Computed values

According to DFT (r2SCAN), Ba2CuZnO4 (P4/mmm) has an energy above hull of 81 meV/atom, a cohesive energy of 4.58 eV/atom and a density of 5.55 g/cm³.